We ran r2SCAN on Al7Ca3Ni4 (space group C2/m) and found that its states at the Fermi level is 0.41 per eV per atom.
When SrMg2Au4Zn (space group R-3m) is calculated with r2SCAN, the states at the Fermi level is 0.30 per eV per atom.
When La2N3Zn2 (space group C2/m) is calculated with r2SCAN, the states at the Fermi level is 0.15 per eV per atom.
We ran r2SCAN+rVV10 on BiCs2Pb (space group Pbcm) and found that its states at the Fermi level is 0.15 per eV per atom.